- NiCo₂Cd₃ (space group P4/mmm): PBEsol elastic constant C13 122.3 GPa, elastic constant C33 123.4 GPa, elastic constant C44 99.06 GPa, largest spin moment on one atom 1.055 μB, Poisson's ratio (Hill average) 0.380
- CsAgPuCl₅ (space group C2/c): r²SCAN+rVV10 net magnetic moment 0.62 μB/atom
- Ba₂NpO₂N₂ (space group I4/mmm): r2SCAN energy above hull 0.0 meV/atom, cohesive energy 5.63 eV/atom, density 7.64 g/cm³, formation energy with spin-orbit coupling -2.279 eV/atom
- VRhCo4 (space group F-43m): MACE-MPA-0 (machine-learned potential) lowest optical phonon at the zone centre (negative if imaginary) 77.61 cm⁻¹
- LiCeBi₂ (space group P4/nmm): r²SCAN+rVV10 band centre from the Fermi level (filled shells, Bi 6p) -1.97 eV
- ZnAu₂F₈ (space group P2₁/c): r²SCAN with HSE06 band edges (remark: only lower bounds) n type limit below conduction band 0.10 eV
- amorphous Se₄₃As₂₇Ge₁₅Te₁₅: r²SCAN+rVV10 (remark: a learned potential made the glass) electronic dielectric constant 8.60, static dielectric constant 12.6
- HfTi₂NbN₄ (space group P2/m): r2SCAN states at the Fermi level 0.41 per eV per atom